r2SCAN run on BaSr2PbF8 [I4/mmm] finished: r2SCAN band gap at 300 K = 4.50 eV